DFT results

1. cubic V-Mn-Rh compound VMnRh2 (space group Fm-3m), transition: Curie: PBE force theorem, Monte Carlo magnetic ordering temperature T_C (force theorem) 339 K
2. rhombohedral Co-Rh compound Co6Rh (space group R-3), transition: Curie: PBE force theorem, Monte Carlo magnetic ordering temperature T_C (force theorem) 1233 K
3. full-Heusler Ni2MnSn, transition: Curie: PBE force theorem, Monte Carlo magnetic ordering temperature T_C (force theorem) 326 K [experiment: Curie temperature = 342 K]